First-principles data

[r2SCAN meta-GGA] MnBe2P2 in P-4m2, No. 115: volume of the unit cell = 75.95 Å³, number of formula units Z = 1
[r2SCAN meta-GGA] ScZrFe2 in Fm-3m: volume of the unit cell (16 atoms) = 262.2 Å³
[DFT (PBE)] Na2FeO4 in Cmcm: unit cell volume (28 atoms) = 397.9 Å³
[vdW-DF-C09] SrSnSe2 in Cm, No. 8 (remark: doubtful): unit cell volume = 229.3 Å³, number of atoms in the cell = 8, volume per atom = 28.66 Å³
[rev-vdW-DF2] MgGe2SnTe5 in P3m1, No. 156: unit-cell volume = 256.3 Å³, number of formula units Z = 1, volume per atom = 28.47 Å³
[DFT (PBEsol)] TiTa2Si2 in P4/mbm: volume of the conventional unit cell = 151.6 Å³, number of atoms in the cell = 10
[r2SCAN meta-GGA] cubic KGeI3: conventional cell volume (Z = 1) = 204.2 Å³
[r2SCAN meta-GGA] ScNbRuIn in P4mm, No. 99: volume of the conventional unit cell (4 atoms) = 74.79 Å³
[rev-vdW-DF2] GeGa2S4 in R-3m, No. 166: conventional cell volume (hexagonal axes) = 403.1 Å³, number of formula units Z = 3
[r2SCAN meta-GGA] Sc7Zr11HgB34Bi in P3m1: volume of the unit cell = 592.4 Å³, number of atoms in the cell = 54
[r2SCAN+rVV10] TiAsS4 in P2/m, No. 10: conventional cell volume = 120.6 Å³, number of formula units Z = 1
[DFT (PBEsol)] InGaSb2 in R-3m, No. 166: volume of the unit cell (hexagonal axes) = 303.3 Å³, number of formula units Z = 3
[DFT (PBEsol)] GdNiSb2 in P4/nmm, No. 129: unit-cell volume = 173.6 Å³, number of formula units Z = 2, volume per atom = 21.70 Å³
[r2SCAN meta-GGA] Li4Ga3AlGe4 in P63mc: conventional cell volume = 411.8 Å³, number of formula units Z = 2
[HSE06 hybrid DFT] Cu2GeSn3O6 in Cm, No. 8: cell volume = 383.2 Å³, number of formula units Z = 2, volume per atom = 15.97 Å³
[r2SCAN meta-GGA] Ca3AsN in Pm-3m, No. 221: unit cell volume (5 atoms) = 106.4 Å³
[HSE06 hybrid DFT] La2CoPtC in P4/mmm, No. 123: conventional cell volume (5 atoms) = 100.4 Å³
[PET-OMat-S+D3(BJ) (machine-learned potential)] CsAuTe in Pmma, No. 51: conventional cell volume (6 atoms) = 235.1 Å³
[rigid-ion Morse (force field)] theta-Al2O3: conventional cell volume (20 atoms) = 178.7 Å³
[MACE-MPA-0 (machine-learned potential)] ZnSnTe3 in R3m, No. 160: volume of the conventional unit cell (hexagonal axes, 15 atoms) = 437.3 Å³
[DFT (PBEsol)] Sc4Zn3Al in R-3m, No. 166: cell volume (hexagonal axes) = 437.2 Å³, number of formula units Z = 3, volume per atom = 18.22 Å³
[SevenNet-0 (machine-learned potential)] Rb3CO3F in P63/m, No. 176: volume of the unit cell = 321.3 Å³, number of atoms in the cell = 16
[DFT (PBEsol)] Cd2MgHgS2Te2 in Cm, No. 8: volume of the conventional unit cell = 1389 Å³, number of atoms in the cell = 48
[vdW-DF3-opt1] Pb3O4 in P21/c: volume of the unit cell = 257.3 Å³, number of atoms in the cell = 14, volume per atom = 18.38 Å³
[r2SCAN meta-GGA] CaCoCrWSe6 in P-1, No. 2: unit-cell volume (Z = 4) = 891.2 Å³, volume per atom = 22.28 Å³
[r2SCAN+U+rVV10] VCl3 in P63/mcm, No. 193: unit-cell volume = 191.0 Å³, number of formula units Z = 2
[r2SCAN+rVV10] TaIrCoAl in R3m, No. 160: unit cell volume (hexagonal axes, Z = 3) = 170.5 Å³
[vdW-DF3-opt2] Ti4Rh4As3P in P-43m, No. 215: volume of the conventional unit cell (12 atoms) = 198.3 Å³
[r2SCAN+SOC] Ge3Sn2SeTe4 in I4mm, No. 107: unit cell volume (20 atoms) = 578.4 Å³
[DFT-LDA] Cs2Ag2TiTe4 in C222: unit-cell volume (Z = 2) = 577.0 Å³
[r2SCAN meta-GGA] Cu6TaNbSe8 in P-4m2, No. 115: unit cell volume (16 atoms) = 363.5 Å³
[r2SCAN meta-GGA] MnCuGe in R3m, No. 160: volume of the unit cell (hexagonal axes, 36 atoms) = 576.7 Å³